Calculated properties

DFT-PBE gives cubic Mn₄W₃O₁₃ (P4̄3m, #215) a magnetic moment of 0.0 μB per atom. DFT-r2SCAN predicts that monoclinic CaMgP₂O₇ (C2, #5) has a magnetic moment of 0.0 μB per atom. r2SCAN+rVV10 predicts that tetragonal Li₂HgSnTe₄ (I4̄, #82) has a magnetic moment of 0.0 μB per atom. DFT-HSE06 gives tetragonal Li₂BeSiS₄ (I4̄, #82) a magnetic moment of 0.0 μB per atom. DFT-PBE gives GdAl2Si2 (P-3m1) a magnetic moment of 1.4 μB per atom. r2SCAN+rVV10 predicts that orthorhombic RbGd₂CuS₄ (Cmcm, #63) has a magnetic moment of 0.0 μB per atom. HSEsol gives Cu2ZnGeTe4 (I-4) a magnetic moment of 0.0 μB per atom. r2SCAN+rVV10 gives tetragonal GaRuO₄ (I4₁md, #109) a magnetic moment of 0.0 μB per atom.